* monoclinic MoGdCa2O6 (P21/c, #14): r²SCAN+U mean spins with what they induce (Gd) 7 μB, mean spins with what they induce (Mo) 1 μB